Within HSEsol, Bi2Ge3O9 (P63/m) is found to have a cell volume of 411.9 Å³, a number of atoms in the cell of 28 and a volume per atom of 14.71 Å³. Within r2SCAN+rVV10, ThSb₂ (#129) is found to have a cell volume (Z = 2) of 176.7 Å³. K2CdCl2Br2 (I4/mmm) was studied in DFT (PBEsol), where its cell volume equals 434.1 Å³ and its number of atoms in the cell equals 14. Within EAM (force field), AlTi (#164) (remark: doubtful: it relaxed to a cell whose proportions differ from the given one's by over 8%) is found to have a cell volume of 68.11 Å³, a number of formula units Z of 2 and a volume per atom of 17.03 Å³. AlB₂N₃ (#8) was studied in r2SCAN+rVV10, where its cell volume (Z = 2) equals 103.0 Å³. Within DFT (r2SCAN), Sc₄CaO₆ (#63) is found to have a cell volume of 510.4 Å³ and a number of formula units Z of 4. Ir₄YCa (#216) was studied in WC, where its cell volume (Z = 4) equals 422.3 Å³. Fe3GeO4 (I-42m) was studied in DFT (PBEsol) (remark: not the ground state), where its cell volume (Z = 2) equals 200.1 Å³ and its volume per atom equals 12.51 Å³. Within DFT (PBEsol), NiPt₂Rh₃Fe₂ (#25) is found to have a cell volume of 104.0 Å³ and a number of formula units Z of 1. TiInAg₂CuSe₄ (#111) was studied in rMS-RPBEl, where its cell volume (Z = 1) equals 245.2 Å³. Within DFT (r2SCAN), HfSc₄N₄ (#87) is found to have a cell volume (18 atoms) of 230.6 Å³. Within DFT (PBEsol), AlGa₂AsN₂ (#156) is found to have a cell volume of 85.13 Å³ and a number of atoms in the cell of 6.